PET-OMAD-S (machine-learned potential) gives Ca3 Y1 (P4/mmm) an E − E(P4/nmm) of 44.25 meV atom⁻¹.